First-principles data

| crystal | space group | theory | result |
|---|---|---|---|
| Co<sub>2</sub>Fe<sub>2</sub>Ni | I4mm | GGA-PBEsol | cell volume V 108.2 Å³; number of atoms in the cell 10 |
| AuCrGeS<sub>4</sub> | P2/m | r²SCAN | conventional cell volume (Z = 1) 150.8 Å³; volume per atom 21.54 Å³ |
| BaLi<sub>2</sub>Se<sub>2</sub> | P-3m1 | PBEsol+D3(BJ) | unit cell volume (Z = 1) 119.1 Å³ |
| BaNiSn<sub>3</sub> | I4mm | r²SCAN | unit cell volume (Z = 2) 256.2 Å³ |
| ZrMoN2 | P-6 | GGA-PBEsol | conventional cell volume (Z = 3) 138.0 Å³ |
| CsCu<sub>2</sub>F<sub>7</sub> | Pmc2<sub>1</sub> | r²SCAN | cell volume (Z = 2) 283.0 Å³ |
| GeSi | I-4m2 | PET-MAD-S 1.6 (machine-learned potential) | cell volume 67.63 Å³; number of formula units Z 2; volume per atom 16.91 Å³ |
| CuAu-I Al<sub>0.5</sub>Ga<sub>0.5</sub>As | - | GFN1-xTB (tight binding) | unit cell volume 91.21 Å³; number of atoms in the cell 4 |
| ordered Hf<sub>0.5</sub>Zr<sub>0.5</sub>SnO<sub>4</sub> | Pm | PET-OMat-S (machine-learned potential) | unit cell volume 228.9 Å³; number of atoms in the cell 12; volume per atom 19.07 Å³ |
| GeSi<sub>2</sub> | Imma | rMS-RPBEl | cell volume 254.4 Å³; number of atoms in the cell 12; volume per atom 21.20 Å³ |
| Ag<sub>4</sub>Ge<sub>8</sub>InNa<sub>19</sub>Se<sub>28</sub> | P-1 | HSEsol | cell volume 1526 Å³; number of atoms in the cell 60 |
| IrPtW<sub>2</sub> | I4/mmm | PET-OMat-S (machine-learned potential) | unit-cell volume 122.8 Å³; number of atoms in the cell 8; volume per atom 15.35 Å³ |